DFT results

Within r2SCAN+U and HSE06, GaCrMoO6 (P42nm) is found to have an elastic tensor component C11 of 287 GPa, an elastic tensor component C12 of 203 GPa, an elastic tensor component C13 of 148 GPa, an elastic tensor component C33 of 453 GPa, an elastic tensor component C44 of 111 GPa and an elastic tensor component C66 of 211 GPa.
Within r²SCAN, Ba6RhPt2Ag (R3) is found to have an elastic tensor component C11 of 35.0 GPa, an elastic tensor component C12 of 18.0 GPa, an elastic tensor component C13 of 17.6 GPa, an elastic tensor component C33 of 33.8 GPa, an elastic tensor component C44 of 11.9 GPa and an elastic tensor component C14 of -1.2 GPa.
Within r²SCAN, CuMgGe2O6 (C2/c, no. 15) (remark: elastically unstable) is found to have an elastic tensor component C44 of 69.4 GPa, an elastic tensor component C55 of 71.4 GPa, an elastic tensor component C66 of 6.9 GPa, an elastic tensor component C15 of 28.9 GPa, an elastic tensor component C25 of 25.5 GPa and an elastic tensor component C35 of 11.2 GPa.
Within r²SCAN, Ag4Sb (I4/m, no. 87) is found to have an elastic tensor component C11 of 112 GPa, an elastic tensor component C12 of 73.4 GPa, an elastic tensor component C13 of 76.6 GPa, an elastic tensor component C33 of 109 GPa, an elastic tensor component C44 of 25.2 GPa and an elastic tensor component C66 of 13.5 GPa.
Within r²SCAN, Sr3CuIrO6 (C2/c, no. 15) is found to have an elastic tensor component C44 of 53.8 GPa, an elastic tensor component C55 of 72.4 GPa, an elastic tensor component C66 of 50.0 GPa, an elastic tensor component C15 of 8.3 GPa, an elastic tensor component C25 of -2.9 GPa and an elastic tensor component C35 of -8.7 GPa.
Within r2SCAN+rVV10, CdCN3H6I3 (Cc, no. 9) is found to have an elastic tensor component C11 of 16.0 GPa, an elastic tensor component C12 of 8.7 GPa, an elastic tensor component C13 of 5.8 GPa, an elastic tensor component C22 of 23.8 GPa, an elastic tensor component C23 of 9.7 GPa and an elastic tensor component C33 of 21.5 GPa.
Within r2SCAN+U, Mg9V10O24 (P-1, no. 2) is found to have an elastic tensor component C45 of -0.5 GPa, an elastic tensor component C46 of -0.8 GPa and an elastic tensor component C56 of 13.1 GPa.
Sr7Ru4O19 (C2/m, no. 12) was studied in r²SCAN, where its elastic tensor component C46 equals 1.1 GPa.
IrP3O9 (P-1, no. 2) was studied in r²SCAN, where its elastic tensor component C45 equals 1.8 GPa, its elastic tensor component C46 equals -1.8 GPa and its elastic tensor component C56 equals -9.4 GPa.
YMo6Se4S4 (P1, no. 1) was studied in r²SCAN, where its elastic tensor component C24 equals 15.2 GPa, its elastic tensor component C25 equals -10.3 GPa, its elastic tensor component C26 equals -7.8 GPa, its elastic tensor component C34 equals 17.5 GPa, its elastic tensor component C35 equals -17.1 GPa and its elastic tensor component C36 equals -8.3 GPa.
Within r²SCAN, tetragonal ZrOS is found to have an elastic tensor component C11 of 295 GPa, an elastic tensor component C12 of 135 GPa, an elastic tensor component C13 of 117 GPa, an elastic tensor component C33 of 286 GPa, an elastic tensor component C44 of 95.9 GPa and an elastic tensor component C66 of 108 GPa.
Within r2SCAN+rVV10, Cs3PSe4 (Pnma, no. 62) is found to have an elastic tensor component C44 of 5.1 GPa, an elastic tensor component C55 of 6.6 GPa and an elastic tensor component C66 of 5.3 GPa.